* C15 PrPt2(100)/monoclinic Sr2Ru3O10(10-1) interface: r²SCAN+rVV10 W_sep 4.75 J m⁻², shortest nearest-neighbor distance across the interface 2.12 Å, work function of PrPt2 minus that of Sr2Ru3O10 -2.72 eV
* Rb2GeSi3O9 [P63/m], holes: r²SCAN+SOC maximum PF/τ at room temperature 14 ×10¹⁰ W/(m K² s), maximum PF/τ at 600 K 23 ×10¹⁰ W/(m K² s), maximum PF/τ at 900 K 26 ×10¹⁰ W/(m K² s)
* ε-gallium(II) telluride: r²SCAN+rVV10 stiffness coefficient c11 80.9 GPa, stiffness coefficient c12 21.5 GPa, stiffness coefficient c13 9.6 GPa, stiffness coefficient c33 27.8 GPa, stiffness coefficient c44 9.5 GPa
* RbBaCl3 [R3c]: r²SCAN+rVV10 mean atomic volume 37.8 Å3/atom
* Sr2PdPtBi4 [Amm2, no. 38]: r²SCAN+rVV10 calculated band gap with SOC 0.00 eV
* Cd3ZnS3Se [Cm, no. 8], (010) face, film thickness 6.1 Å: HSE06 surface EA 3.61 eV
* ZnCdAs4 [P2221], 2 + 2 superlattice: PBEsol E_f -0.04 eV per atom
* MgGa2GeN4 [I-42m, no. 121], missing Mg atom (v_Mg): DD-RSH-CAM (-/2-) CTL above the VBM 2.42 eV, (-/2-) CTL below the CBM 1.53 eV
* Ce4PaS10 [I4/m]: r2SCAN Fermi-level DOS including spin-orbit effects 0.79 per eV per atom
* Pd3Pt2In2 [C2/m]: r2SCAN L* value 80, CIELAB red-green coordinate a* 1, b* coordinate in CIELAB colour space 5, C* value in CIELAB color space 5
* K3Cu2PuCl9 [C2/m, no. 12]: HSE06 calculated single-spin-channel band gap 4.90 eV
* Zr2TaIr3 [Immm, no. 71]: r2SCAN E_f -0.88 eV per atom
* TiTe2 [R-3m]: r2SCAN energy below which phonons contribute half of the electrical resistivity at 77 K 14 meV
* ZrRu2 [Fd-3m, no. 227]: r2SCAN σ_abs/V for a small spherical nanoparticle in water at λ = 400–700 nm 9.1 μm²/μm³, σ_abs/V for a small spherical nanoparticle in water at λ = 700–1350 nm 2.2 μm²/μm³
* CsCa(CO3)F [P-62m, no. 189]: r2SCAN distance to the convex hull 0.0 meV atom⁻¹, E_coh 5.44 eV per atom, crystallographic density Dx 3.70 g cm⁻³
* Sc9MgIn2 [P4/mmm]: r2SCAN net magnetization 0.45 Bohr magnetons per atom